With r2SCAN, we obtain for orthorhombic MnErGe (space group Pnma) an unscreened plasma energy of the conduction electrons of 1.96 eV, a minimum Drude plasma frequency over polarization directions of 1.83 eV, a lowest plasmon frequency of 15.76 eV, a solar absorptance αs (opaque) of 51 %, a fraction of daylight transmitted by a 10-nm-thick film of 29 % and a hyperbolic bandwidth of 0.00 eV.
With r2SCAN, we obtain for orthorhombic Al3Ni2Y (space group Cmcm) an unscreened plasma energy of the conduction electrons of 3.74 eV, a minimum Drude plasma frequency over polarization directions of 3.15 eV, a lowest plasmon frequency of 15.45 eV, a solar absorptance αs (opaque) of 47 %, a fraction of daylight transmitted by a 10-nm-thick film of 30 % and a hyperbolic bandwidth of 0.00 eV.
Calculations on tetragonal Pt3PdCa2As4 (space group P-4m2) with r2SCAN yield an unscreened plasma energy of the conduction electrons of 3.95 eV, a minimum Drude plasma frequency over polarization directions of 3.22 eV, a lowest plasmon frequency of 15.03 eV, a plasmonic quality factor −ε1/ε2 at 633 nm of 0.75, a solar absorptance αs (opaque) of 42 % and a fraction of daylight transmitted by a 10-nm-thick film of 45 %.
With r2SCAN, we obtain for cubic Pt3BaGe3 (space group Pm-3n) an unscreened plasma energy of the conduction electrons of 3.20 eV, a lowest plasmon frequency of 11.86 eV, a plasmonic quality factor −ε1/ε2 at 633 nm of 0.72, a solar absorptance αs (opaque) of 33 %, a fraction of daylight transmitted by a 10-nm-thick film of 35 % and an interband ε2 averaged over 800–2500 nm of 45.